First-principles data

At the Boltzmann equation in r²SCAN+rVV10 level, orthorhombic Ag₂GaVO₁₀As₂ (space group #33) (temperature: 300) shows a mode-averaged phonon linewidth normalized by frequency at 300 K in r2SCAN with van der Waals corrections of 5.2 % and a relative coherence contribution to the lattice thermal conductivity at 300 K (dispersion-corrected r2SCAN) of 69 %.